Computed values

1. Rb2Mo3Tc3Sb3Se3 in P-6: r2SCAN+rVV10 unit cell volume (14 atoms) 355.9 Å³
2. MgSn4Se5 in C2/m: r2SCAN meta-GGA unit cell volume (Z = 2) 526.5 Å³
3. Zr5CdPb3 in P63/mcm: r2SCAN meta-GGA unit cell volume 409.0 Å³, number of atoms in the cell 18
4. BN in Fmm2: DFT-LDA unit cell volume (Z = 4) 68.68 Å³